DFT results

AgScUSe4 (Imma) | r²SCAN+rVV10 | distance to the next valence band of its spin: 0.18 eV
Li2Hg(HF2)F4 (C2/m) | r²SCAN | distance to the next valence band of its spin: 0.88 eV
triclinic K2Se3V (P-1) | r²SCAN+rVV10 | distance to the next valence band of its spin: 0.00 eV
Li2Co3O6 (Cc) | r²SCAN+U | distance to the next valence band of its spin: 0.00 eV
tetragonal chromium tantalate (CrTaO4) (I4_1md) | r²SCAN+U | distance to the next valence band of its spin: 0.08 eV
monoclinic Br6NaU (C2/c) | r²SCAN+rVV10 | distance to the next valence band of its spin: 0.46 eV
KCu(HSeO3)2Br (P2/c) | r²SCAN | distance to the next valence band of its spin: 0.34 eV
trigonal As4Cu2Mn2Sr3 (P-3m1) | r²SCAN | distance to the next valence band of its spin: 0.00 eV